[DFT (r2SCAN)] monoclinic GeTa2O6 [No. 9]: V(300 K) = 12.73 Å³ per atom, crystal density (300 K) = 7.69 g cm⁻³, static-lattice bulk modulus = 122 GPa, incompressibility at 0 K = 120 GPa, incompressibility at room temperature = 120 GPa, isobaric heat capacity at room temperature = 172.8 J/(mol K)
[r2SCAN+rVV10] tetragonal MnAl2Te4 [No. 121]: V(300 K) = 31.48 Å³ per atom, crystal density (300 K) = 4.67 g cm⁻³, static-lattice bulk modulus = 34 GPa, incompressibility at 0 K = 34 GPa, incompressibility at room temperature = 33 GPa, isobaric heat capacity at room temperature = 164.5 J/(mol K)